Calculated properties

| compound | space group | case | method | remark | result |
|---|---|---|---|---|---|
| Tl2MnVF6 | No. 225 | - | r2SCAN+U | - | energy above hull 2 meV/atom; density 6.96 g/cm³; formation energy with spin-orbit coupling -2.553 eV/atom |
| C14 Laves phase YbMg2 | - | - | DFT-r2SCAN | - | resistivity at 300 K 13.0 μΩ cm |
| Cu8GeS6 | No. 31 | - | r2SCAN shifted to the HSE06 gap | - | computed onset above band gap 0.23 eV; onset of direct absorption at 10 per μm 2.64 eV; direct absorption at 589 nm 1.2 per μm; efficiency of an ideal solar cell 0.5 μm thick by direct absorption 19.4 % |
| ScNi4Au | F-43m | - | DFT-r2SCAN | - | energy given off on taking up solid S 2.481 eV per S atom; mass that the first step takes up as S 4.0 % |
| BaLaPdS3 | Cmcm | - | DFT-HSE06 | - | computed band gap 0.00 eV |
| L10 Ni2FeGa | No. 139 | - | DFT-r2SCAN | - | field gradient Vzz (Ni) -0.75 ×10²¹ V/m²; field gradient's asymmetry (Ni) 0.00; quadrupole coupling size (Ni) 2.92 MHz; highest NQR line (Ni) 1.46 MHz; field gradient Vzz (Fe) -0.87 ×10²¹ V/m²; field gradient's asymmetry (Fe) 0.00 |
| Mg2Pt9Ge | No. 123 | - | DFT-r2SCAN | - | mean Bader charge (Mg) 1.66 e; mean Bader charge (Pt) -0.46 e; mean Bader charge (Ge) 0.80 e |
| C16H18Cu4I4N6 | No. 2 | - | DFT-HSE06 | - | computed band gap 1.85 eV |
| Sc2InAlN4 | No. 12 | -1.6% uniaxial strain along [100] | BEEF-vdW | - | volume 11.1 Å³ per atom |
| Mg2PaOsO8 | No. 65 | - | DFT-r2SCAN | - | nearest neighbours (Os–O) 1.81 Å; nearest neighbours (Pa–O) 2.01 Å; nearest neighbours (Mg–O) 2.04 Å |
| H in an interfacial interstitial site of the Ge-on-Si(111) heterostructure | - | 1.95×10¹⁴ per cm² | DFT-r2SCAN | - | segregation energy (from the interior of Si) -0.05 eV; segregation energy (from the interior of Ge) -0.06 eV; partition energy (inside Ge less inside Si) 0.01 eV |
| CoCu11 | No. 12 | +3% biaxial strain in the (010) plane | DFT-HSE06 | - | net moment 0.17 μB per atom |
| TiPtSi | No. 216 | - | r2SCAN+SOC | The undoped crystal's own electrons and holes change the coefficient by 10 μV/K or more up to 10¹⁹ per cm³ at 900 K, and the second set's often at heavier doping and lower temperature too. Those values hang on the gap, and on giving electrons and holes the same relaxation time. HSE06 gives these bands a gap of 1.55 eV | undoped Seebeck coefficient with scattering by density of states (600 K) -634 μV/K; undoped Seebeck coefficient with scattering by density of states (900 K) -424 μV/K |
| TeSeO4 | No. 9 | (100) surface, terminated by O over TeSeO2, from the bulk band edges | DFT-r2SCAN | - | surface electron affinity 3.78 eV |
| Ti3Pd5 | P4/mmm | +3% biaxial strain in the (001) plane | MEAM (force field) | - | lowest optical phonon at the zone centre (negative if imaginary) 76.48 cm⁻¹ |
| 2H-MoS2 | - | Ar interstitial defect, in the growth that favours it most | r2SCAN+rVV10 with HSE06 band edges | - | formation energy with Fermi level in mid gap 3.88 eV |
| ZrTiAg | No. 123 | - | DFT-PBEsol | - | bulk modulus 117 GPa |
| Pr2Te4O11 | No. 15 | - | r2SCAN shifted to the HSE06 gap | - | refractive index at 589 nm (at 46° from c) 1.98; refractive index at 589 nm (along b) 2.12; refractive index at 589 nm (at 31° from a) 2.22 |
| Al(111) [Fm-3m] grown on BaAl2O4(10-10) [P6322], lattice match 2 | - | - | r2SCAN+rVV10 | - | shortest distance across 1.88 Å; interface dipole 0.669 eV |
| CuInSe2(110) [I-42d]/AlInAs2(100) [P-4m2] [zincblende (110)] heterojunction | - | - | r2SCAN+rVV10 with HSE06 band edges | not checked against measurements | valence offset (film less substrate) -0.14 eV; conduction offset (film less substrate) -0.80 eV |
| Rb2ZrW3O12 | No. 166 | - | r2SCAN+SOC | - | valence spin splitting 0.00 meV; valence spin splitting coefficient α 0.00 eV Å; conduction spin splitting 0.00 meV; conduction spin splitting coefficient α 0.00 eV Å |
| Ti4C2SbTe | P-6m2 | - | DFT-r2SCAN | - | resistivity times mean free path along worst axis 26.6 ×10⁻¹⁶ Ω m² |
| La3As5O12 | I-43m | - | DFT-r2SCAN | - | density 4.99 g/cm³ |
| wurtz-stannite Cu2ZnSiS4 | - | Mg replacing Cu, in the growth that favours it most | r2SCAN with HSE06 band edges | - | formation energy with Fermi level at valence band top (charge +1) -0.15 eV |
| Sc3Au2Zn2Sn2 | No. 8 | - | SevenNet-0 (machine-learned potential) | - | energy of formation -0.61 eV per atom |
| Na3Y3PdO8 | R-3m | - | DFT-HSE06 | - | computed least direct gap 3.22 eV; computed band gap with spin-orbit coupling 3.20 eV |
| η2-CuAl | - | - | DFT-r2SCAN | - | elastic constant (C46) 8.6 GPa |
| RhCu3Be4 | Im-3m | spin-orbit: if heavy | isotropic Eliashberg theory in r2SCAN | - | superconducting temperature by isotropic Eliashberg theory in r2SCAN, with any correction for spin-orbit coupling 2.9 K |
| CdZn7Te8 | No. 156 | - | PET-MAD-S 1.6+D3(BJ) (machine-learned potential) | - | elastic constant C44 17.61 GPa; Poisson's ratio (Hill average) 0.301; longitudinal speed of sound in a polycrystal 3.661 km/s; transverse speed of sound in a polycrystal 1.953 km/s; elastic Debye temperature 212.1 K |
| CsTeSe3 | No. 14 | - | DFT-r2SCAN | - | volume 35.4 Å³ per atom |
| ZrSe2 | No. 165 | - | optB86b-vdW | - | barrier to sliding 0.25 meV/Å²; barrier to sliding, at the harder gap if there are two 0.25 meV/Å² |
| MgSnF6 | No. 148 | (10-14) surface, terminated by a half-occupied layer of F over a half-occupied layer of F and MgSnF2, from the bulk band edges | DFT-r2SCAN | - | surface electron affinity 5.10 eV |